Calculated properties

[r²SCAN+U] rutile-type chromium(IV) oxide: net magnetization = 0.67 μ_B/atom [observed: saturation moment per atom = 0.677 μB]
[DFT-r2SCAN] K3PdIn2O6 (C2/m): net magnetization = 0.00 μ_B/atom
[WC] Mn2Fe2PtNi3 (C2/m): net magnetization = 0.00 μ_B/atom
[DFT-r2SCAN] silver orthosilicate (P42/n): net magnetization = 0.00 μ_B/atom
[r²SCAN+rVV10] PbNd2Si2Se8 (Cc) (remark: 4f moments left out): net magnetization = 0.00 μ_B/atom
[DFT-r2SCAN] AgPdIrO4 (Imma): net magnetization = 0.00 μ_B/atom
[r²SCAN+rVV10] K2Li2PaSe4 (C2/m): net magnetization = 0.00 μ_B/atom
[DFT (LDA)] Fe3Ni (Cmmm): net magnetization = 1.88 μ_B/atom